Within r2SCAN+rVV10, monoclinic Ga3SiCN3 (Pm, #6) is found to have a cell volume (Z = 1) of 87.76 Å³ and a volume per atom of 10.97 Å³.